Y2Ge3 in Immm was studied in r²SCAN, where its bulk modulus equals 80 GPa.
Within r2SCAN+U, quadruple perovskite CaCu3Fe4O12 in Im-3 is found to have a bulk modulus of 200 GPa.
Sc4Sb2TeSe in P2/m was studied in r²SCAN, where its bulk modulus equals 71 GPa.
TiCuZnAl in F-43m was studied in GGA-PBEsol, where its bulk modulus equals 131 GPa.